First-principles data

At the r2SCAN level, hexagonal YCo(CN)6 (yttrium hexacyanocobaltate) (P6_3/mmc) shows a static relative permittivity of 3.3.